First-principles data

Crystal & Symmetry & Functional & Result \\
\hline
hexagonal LiYSn & P6$_{3}$/mmc & r2SCAN meta-GGA & conventional cell volume 139.6 Å³; number of atoms in the cell 6; volume per atom 23.26 Å³ \\
B2 CoAl & - & DFT (PBEsol) & unit-cell volume 22.43 Å³; number of formula units Z 1 \\
hexagonal LaNi$_{3}$CuAl & P-6m2 & r2SCAN meta-GGA & conventional cell volume 90.24 Å³; number of atoms in the cell 6 \\
tetragonal ZrNb$_{2}$ & I4/mmm & DFT (PBEsol) & volume of the conventional unit cell 113.6 Å³; number of formula units Z 2 \\
Ta2FeCu & P4/mmm & DFT (PBEsol) & unit cell volume 57.17 Å³; number of formula units Z 1; volume per atom 14.29 Å³ \\
monoclinic ordered In$_{0.5}$Ga$_{0.25}$Al$_{0.25}$P & Cm & r2SCAN meta-GGA & cell volume V (16 atoms) 366.6 Å³; volume per atom 22.91 Å³ \\
hexagonal ordered Ta$_{0.5}$Nb$_{0.5}$C & P-6 & r2SCAN meta-GGA & unit-cell volume (12 atoms) 146.8 Å³ \\
tetragonal Ir$_{2}$AgAuSn$_{8}$ & I4/mmm & r2SCAN+SOC & unit cell volume (24 atoms) 557.0 Å³; volume per atom 23.21 Å³ \\
monoclinic TaTiCo$_{2}$ & P2$_{1}$/m & r2SCAN meta-GGA & unit cell volume 108.6 Å³; number of formula units Z 2 \\
monoclinic Cu$_{3}$InP$_{2}$O$_{8}$ & C2/m & HSE06 hybrid DFT & unit cell volume (28 atoms) 324.6 Å³; volume per atom 11.59 Å³ \\
tetragonal Ce$_{2}$LuIr$_{3}$Sb$_{3}$ & I-4m2 & DFT (PBE) & unit-cell volume (18 atoms) 432.0 Å³ \\
V2MoO8 & P2 & DFT-LDA & cell volume (Z = 1) 135.4 Å³ \\